DFT results

1. Zr6CoRh2 (space group Amm2): DFT-r2SCAN Re(ε) at 633 nm -2.6, imaginary permittivity ε″ at 633 nm 22
2. YAu2Al3 (space group P6/mmm): DFT-r2SCAN Re(ε) at 633 nm -3.5, imaginary permittivity ε″ at 633 nm 20
3. Sr2Au3Ga (space group Fmmm): DFT-r2SCAN Re(ε) at 633 nm -9.1, imaginary permittivity ε″ at 633 nm 14
4. CuPd₂Mg (space group Fm3̄m, no. 225): DFT-r2SCAN Re(ε) at 633 nm -9.7, imaginary permittivity ε″ at 633 nm 15
5. La6Au5Zn (space group Immm): DFT-r2SCAN Re(ε) at 633 nm -5.9, imaginary permittivity ε″ at 633 nm 18
6. Co₂Fe (space group P3̄m1, no. 164): DFT-r2SCAN Re(ε) at 633 nm -2.7, imaginary permittivity ε″ at 633 nm 17
7. Sn₃CuBa (space group I4mm, no. 107): DFT-r2SCAN Re(ε) at 633 nm -2.7, imaginary permittivity ε″ at 633 nm 23
8. BiGa₃Pd₄La₂ (space group P4̄m2, no. 115): DFT-r2SCAN Re(ε) at 633 nm -9.5, imaginary permittivity ε″ at 633 nm 14
9. Ga₂Pd₂ZrMg (space group P3̄m1, no. 164): DFT-r2SCAN Re(ε) at 633 nm -0.99, imaginary permittivity ε″ at 633 nm 14
10. TlCuSe2 (space group I-42d): DFT-r2SCAN Re(ε) at 633 nm 2.6, imaginary permittivity ε″ at 633 nm 8.4
11. Pb₂MgEu (space group P4/mmm, no. 123): DFT-r2SCAN Re(ε) at 633 nm -13, imaginary permittivity ε″ at 633 nm 13
12. Bi₃Ba (space group C2/m, no. 12): r2SCAN+rVV10 Re(ε) at 633 nm 9.3, imaginary permittivity ε″ at 633 nm 27
13. ZnRu₄Ta₃ (space group P4/mmm, no. 123): DFT-r2SCAN Re(ε) at 633 nm 14, imaginary permittivity ε″ at 633 nm 28
14. ScPtAg2 (space group I4/mmm): DFT-r2SCAN Re(ε) at 633 nm 9.6, imaginary permittivity ε″ at 633 nm 21
15. cubic Laves phase Rh₂Sr: DFT-r2SCAN Re(ε) at 633 nm -13, imaginary permittivity ε″ at 633 nm 18
16. CsCl-type ReTi: DFT-r2SCAN Re(ε) at 633 nm 3.1, imaginary permittivity ε″ at 633 nm 13
17. CaScMgPt2 (space group I-4m2): DFT-r2SCAN Re(ε) at 633 nm 0.25, imaginary permittivity ε″ at 633 nm 11
18. ZnPdRh₂Sc₄ (space group R3̄m, no. 166): DFT-r2SCAN Re(ε) at 633 nm -2.1, imaginary permittivity ε″ at 633 nm 9.4
19. Cu₂RhFe (space group I4̄m2, no. 119): DFT-r2SCAN Re(ε) at 633 nm -3.4, imaginary permittivity ε″ at 633 nm 26
20. Cr₂Zr (space group I4₁/amd, no. 141): DFT-r2SCAN Re(ε) at 633 nm 2.1, imaginary permittivity ε″ at 633 nm 26
21. Ga₇AuSr₂ (space group P4mm, no. 99): DFT-r2SCAN Re(ε) at 633 nm -3.1, imaginary permittivity ε″ at 633 nm 24
22. Au₄Mg₄Y₃ (space group Immm, no. 71): DFT-r2SCAN Re(ε) at 633 nm -8.5, imaginary permittivity ε″ at 633 nm 15
23. ZnRh₂Ca₂ (space group C2/c, no. 15): DFT-r2SCAN Re(ε) at 633 nm -0.16, imaginary permittivity ε″ at 633 nm 17
24. Ga₂Zn₅Ag (space group I4/mmm, no. 139): DFT-r2SCAN Re(ε) at 633 nm -37, imaginary permittivity ε″ at 633 nm 21